First-principles data

## CaAg2F5 in Pbcn
r2SCAN results
calculated E_CBM − E_VBM in the gapped spin channel: 2.90 eV